{"formula": "Ag₂HfF₆", "sg": "P2₁/c", "xc": "DFT (r2SCAN)", "unit cell volume [Å³]": 303.5, "number of atoms in the cell": 18}
{"formula": "NiZr2N2", "sg": "I4/mmm", "xc": "DFT (r2SCAN)", "cell volume [Å³]": 120.7, "number of atoms in the cell": 10}
{"formula": "BaLaSn₂O₆", "sg": "Fm-3m", "xc": "DFT-PBEsol", "conventional cell volume (Z = 4) [Å³]": 577.2}
{"formula": "SnSi₂", "sg": "I-4m2", "xc": "PET-OMAD-S (machine-learned potential)", "unit cell volume [Å³]": 292.5, "number of atoms in the cell": 12}
{"formula": "BaAu2Si", "sg": "Pmmn", "xc": "r²SCAN+rVV10", "volume of the unit cell (Z = 2) [Å³]": 196.4}
{"formula": "ordered SnSTe₀.₅Se₀.₅", "sg": "P3m1", "xc": "PBE+D3(BJ)", "unit-cell volume [Å³]": 302.7, "number of atoms in the cell": 12, "volume per atom [Å³]": 25.23}
{"formula": "NaCaSiO₃(OH)", "sg": "P2₁", "xc": "r²SCAN+rVV10", "cell volume (16 atoms) [Å³]": 183.4}
{"formula": "NbMoN₂", "sg": "P3m1", "xc": "DFT-PBEsol", "conventional cell volume [Å³]": 49.17, "number of atoms in the cell": 4, "volume per atom [Å³]": 12.29}
{"formula": "rock-salt YN", "sg": "Fm-3m", "xc": "PET-MAD-S 1.6 (machine-learned potential)", "volume of the conventional unit cell (Z = 4) [Å³]": 118.2, "volume per atom [Å³]": 14.77}
{"formula": "ZnCd₅Se₃Te₃", "sg": "Pm", "xc": "WC", "volume of the conventional unit cell [Å³]": 356.3, "number of atoms in the cell": 12, "volume per atom [Å³]": 29.69}
{"formula": "In2S2Se", "sg": "Cc", "xc": "PET-MAD-S 1.6 (machine-learned potential)", "conventional cell volume (20 atoms) [Å³]": 467.8}
{"formula": "BaCa₂Sn", "sg": "Cmcm", "xc": "MACE-MPA-0 (machine-learned potential)", "remark": "doubtful: it relaxed to a cell whose proportions differ from the given one's by over 8%", "cell volume V [Å³]": 639.6, "number of atoms in the cell": 16, "volume per atom [Å³]": 39.97}
{"formula": "Ru5Al6", "sg": "Immm", "xc": "DFT (r2SCAN)", "unit-cell volume [Å³]": 313.4, "number of atoms in the cell": 22}
{"formula": "WSeS", "sg": "P-3m1", "xc": "r²SCAN+D4", "volume of the conventional unit cell [Å³]": 116.9, "number of atoms in the cell": 6, "volume per atom [Å³]": 19.49}
{"formula": "MnTiO₃", "sg": "C2/m", "xc": "r²SCAN+U", "unit-cell volume (Z = 4) [Å³]": 234.4, "volume per atom [Å³]": 11.72}
{"formula": "V₃Ag", "sg": "P4/nmm", "xc": "DFT (r2SCAN)", "cell volume [Å³]": 117.8, "number of formula units Z": 2}